| Crystal | Space group | Method | ħω_p [eV] | Square root of the mean-square Fermi velocity [×10⁵ m/s] | ρλ [×10⁻¹⁶ Ω m²] | Minimum plasma frequency [eV] | Maximum plasma energy ħω_p [eV] | ρ<sub>0λ</sub> along the best axis [×10⁻¹⁶ Ω m²] |
|---|---|---|---|---|---|---|---|---|
| SrTa<sub>2</sub>Ir<sub>2</sub> | I4/mmm | r2SCAN meta-GGA | 3.94 | 4.83 | 16.3 | 2.94 | 4.36 | 13.8 |
| Mn<sub>5</sub>Pd<sub>4</sub>Au | P4/mmm | r2SCAN meta-GGA | 3.50 | 6.02 | 25.5 | 1.79 | 4.10 | 18.6 |
| Y<sub>2</sub>Mn<sub>4</sub>Zn<sub>3</sub>C<sub>3</sub> | C2/c | r2SCAN meta-GGA | 1.55 | 1.90 | 44.6 | 1.23 | 1.74 | 35.7 |
| Co<sub>3</sub>Ge<sub>2</sub> | P-6m2 | r2SCAN meta-GGA | 2.50 | 1.84 | 16.5 | 1.75 | 2.80 | 13.8 |
| La<sub>6</sub>Au<sub>2</sub>CN | P2<sub>1</sub>/c | r2SCAN meta-GGA | 2.58 | 2.95 | 23.3 | 2.28 | 2.92 | 19.3 |
| Sr<sub>2</sub>Pt<sub>3</sub>Zn<sub>4</sub>Ga | P-4m2 | r2SCAN meta-GGA | 4.73 | 6.44 | 15.1 | 3.90 | 5.09 | 12.9 |
| Sr<sub>2</sub>Mg<sub>5</sub>Zn<sub>3</sub> | Cmc2<sub>1</sub> | r2SCAN meta-GGA | 3.46 | 4.34 | 19.6 | 2.38 | 4.58 | 11.9 |
| CuSc<sub>5</sub>Se<sub>4</sub> | I4/m | r2SCAN meta-GGA | 1.95 | 3.09 | 42.4 | 1.61 | 2.10 | 37.8 |
| Ba<sub>2</sub>MgGa<sub>3</sub> | Cm | r2SCAN meta-GGA | 2.83 | 3.96 | 25.5 | 2.69 | 3.00 | 22.7 |
| AuTe2Se | C2/m | r2SCAN+rVV10 | 7.11 | 10.0 | 10.4 | 5.45 | 9.30 | 6.70 |
| Zr<sub>2</sub>Fe<sub>3</sub>Ru | P6<sub>3</sub>/mmc | r2SCAN meta-GGA | 2.76 | 2.82 | 19.6 | 2.33 | 3.45 | 12.7 |
| LaSnSe | I4/mmm | r2SCAN+rVV10 | 4.71 | 7.23 | 19.9 | 1.29 | 5.70 | 14.0 |